First-principles data

Crystal & Symmetry & Functional & Remark & Bulk over shear modulus & Longitudinal sound speed [km/s] & Transverse sound speed [km/s] & Mean sound speed [km/s] & Debye temperature [K] & Minimum lattice thermal conductivity [W/(m K)] \\
\hline
intermetallic TiVGa₂ & P4/mmm & DFT (r2SCAN) & metallic, and in good metals electrons carry most of the heat & 1.58 & 5.81 & 3.41 & 3.78 & 458 & 1.2 \\
intermetallic Mg₁₄AgSn & P4/mmm & DFT (r2SCAN) & metallic, and in good metals electrons carry most of the heat & 2.23 & 5.08 & 2.69 & 3.01 & 320 & 0.74 \\
PdSc₆P₂Se₃ & C2/m & DFT (r2SCAN) & metallic, and in good metals electrons carry most of the heat & 1.84 & 5.75 & 3.23 & 3.59 & 395 & 0.93 \\
Rb₆Ge₂O₇ & P2₁/c & DFT (r2SCAN) & - & 2.14 & 3.82 & 2.05 & 2.29 & 250 & 0.59 \\
Ti2Ga3Al & Cmmm & DFT (r2SCAN) & metallic, and in good metals electrons carry most of the heat & 1.50 & 6.10 & 3.62 & 4.01 & 480 & 1.2 \\
Sr2Ir2Al & Immm & DFT (r2SCAN) & metallic, and in good metals electrons carry most of the heat & 2.23 & 3.97 & 2.11 & 2.35 & 247 & 0.57 \\
lanthanum scandium hafnium phosphide La₂ScHfP₄ & P2/m & DFT (r2SCAN) & metallic, and in good metals electrons carry most of the heat & 1.59 & 5.59 & 3.27 & 3.62 & 382 & 0.85 \\
bismuth titanium tantalum oxide BiTiTaO₆ & P3̄1c & DFT (r2SCAN) & - & 2.15 & 5.75 & 3.08 & 3.44 & 436 & 1.2 \\
Sc6Pd5Cu & Immm & DFT (r2SCAN) & metallic, and in good metals electrons carry most of the heat & 2.99 & 5.00 & 2.40 & 2.70 & 308 & 0.80 \\
silver manganese chromium selenide AgMnCr₄Se₈ & F4̄3m & DFT (r2SCAN) & metallic, and in good metals electrons carry most of the heat & 3.44 & 4.29 & 1.96 & 2.21 & 236 & 0.59 \\
strontium manganese fluoride SrMnF₅ & C2/c & r²SCAN+U & - & 3.09 & 5.19 & 2.47 & 2.78 & 328 & 0.88 \\
Al₃CuSc₂YGe₂ & Amm2 & DFT (r2SCAN) & metallic, and in good metals electrons carry most of the heat & 1.54 & 6.13 & 3.62 & 4.01 & 455 & 1.1 \\
La3NiC4 & C2/m & DFT (r2SCAN) & metallic, and in good metals electrons carry most of the heat & 3.30 & 4.51 & 2.10 & 2.36 & 272 & 0.72 \\
intermetallic Ba₂Pd₂Cu & Immm & DFT (r2SCAN) & metallic, and in good metals electrons carry most of the heat & 2.73 & 3.17 & 1.57 & 1.76 & 178 & 0.40 \\
titanium tetrafluoride & Pnma & r²SCAN+rVV10 & - & 1.56 & 4.42 & 2.60 & 2.88 & 361 & 0.95 \\
intermetallic Ti₅Cr & Cmmm & DFT (r2SCAN) & metallic, and in good metals electrons carry most of the heat & 2.63 & 5.78 & 2.90 & 3.25 & 377 & 0.97 \\